Within r2SCAN+U, Np(PO₄)Cl (space group C2/m) is found to have a net magnetic moment μ of 0.00 μB per atom.